formula & symmetry & method & coherence fraction κ$_C$/(κ$_P$ + κ$_C$) at 600 K from r2SCAN BTE calculations [%] & max-to-min anisotropy ratio of the phonon thermal conductivity at 600 K from r²SCAN BTE calculations & κ$_{lat}$ along the lowest-conductivity axis (T = 600 K, BTE, r²SCAN) [W m-1 K-1] & ⟨Γ/ω⟩ (phonon BTE, r2SCAN, 600 K) [%] & isotropic average of the lattice thermal conductivity at 600 K at the r2SCAN level [W m-1 K-1] \\
\hline
VAcO$_4$ & I4$_1$/a, no. 88 & Boltzmann equation in r2SCAN & 19.00 & 1.27 & 1.84 & 4.40 & 2.17 \\